Simulation summary

r²SCAN gives BiAuCs6F2 [Fm-3m] a cell volume V of 1642 Å³ and a number of atoms in the cell of 40.
r²SCAN+rVV10 predicts that GaInMn3As4 [Pm] has a cell volume V (72 atoms) of 1408 Å³.
r²SCAN+rVV10 predicts that AuCs4HCl2 [P2/m] has a cell volume V (8 atoms) of 325.9 Å³.
PBEsol gives InNa3I2Cl4 [P-1] a cell volume V of 290.7 Å³, a number of formula units Z of 1 and a volume per atom of 29.07 Å³.
PBE predicts that Ni4PtIrCo2Si8 [Pm] has a cell volume V (Z = 1) of 205.6 Å³.
MACE-MPA-0 (machine-learned potential) gives CdMgO2 [P1] a cell volume V of 115.4 Å³ and a number of formula units Z of 2.
PBE predicts that MoSnSe4 [Imma] has a cell volume V (24 atoms) of 642.2 Å³ and a volume per atom of 26.76 Å³.
r²SCAN predicts that CoZr4N2 [Cmcm] has a cell volume V of 420.6 Å³ and a number of atoms in the cell of 28.
r²SCAN+SOC predicts that CuPdLa2Ge2 [P-6m2] has a cell volume V (Z = 1) of 136.1 Å³.
r²SCAN+D3(BJ)+SOC gives C6H3I3 [C2/c] a cell volume V (Z = 4) of 901.8 Å³.
r²SCAN predicts that ZnMg3N [Pm-3m] has a cell volume V of 76.78 Å³ and a number of formula units Z of 1.
LDA predicts that C15 HfZn2 [Fd-3m] has a cell volume V (Z = 8) of 357.8 Å³.
r²SCAN+rVV10 predicts that WMo2O9 [Cmmm] has a cell volume V (24 atoms) of 355.8 Å³.
r²SCAN predicts that ReO3-type WO3 has a cell volume V of 54.85 Å³, a number of formula units Z of 1 and a volume per atom of 13.71 Å³.
revPBE predicts that 2H-InCuO2 has a cell volume V of 118.4 Å³ and a number of formula units Z of 2.
PBEsol predicts that Hf2SrBaO6 [Imm2] has a cell volume V of 278.9 Å³ and a number of atoms in the cell of 20.
r²SCAN predicts that Zn3SiAs2Se2 [P-4m2] has a cell volume V (8 atoms) of 176.7 Å³.
optPBE-vdW gives HgPb2STeSe [Cm] a cell volume V (24 atoms) of 721.9 Å³.
PBEsol predicts that MgRbCsH4 [Cmcm] has a cell volume V of 502.2 Å³ and a number of formula units Z of 4.
GFN1-xTB (tight binding) gives InGa2Al3P6 [P3m1] a cell volume V (12 atoms) of 269.3 Å³.
MACE-MPA-0 (machine-learned potential) gives AlCu [R-3m] a cell volume V (hexagonal axes) of 82.05 Å³ and a number of formula units Z of 3.
r²SCAN predicts that Au2Ba8P [C2/m] has a cell volume V of 1107 Å³ and a number of formula units Z of 2.
PBEsol gives Ag2HgCl2Br2 [C2] a cell volume V (14 atoms) of 405.2 Å³ and a volume per atom of 28.94 Å³.
HSE06 gives ZnSnTeO6 [Pbcn] a cell volume V of 406.4 Å³ and a number of formula units Z of 4.